Simulation summary

- LuNiO2 (I41/amd), u: 6.0, double counting: following, bands: pbesol, kelvin: 600: PBEsol+DMFT at 600 K with U = 6 eV, paramagnetic gap in the paramagnetic DMFT spectral function 1.6 eV, largest screened local moment along one axis from paramagnetic DMFT 0.94 μB, largest instantaneous local magnetic moment along one axis from DMFT 1.06 μB
- FePtSi₂ (Pmn2₁), double counting: fixed, bands: pbesol, kelvin: 600: PBEsol+DMFT at 600 K with a fixed double counting, paramagnetic gap in the paramagnetic DMFT spectral function 0.0 eV, DMFT mass enhancement 1/Z 2.30, linear specific-heat coefficient γ (DMFT, per f.u.) 24.1 mJ/(mol K²), largest screened local moment along one axis from paramagnetic DMFT 0.80 μB, largest instantaneous local magnetic moment along one axis from DMFT 1.80 μB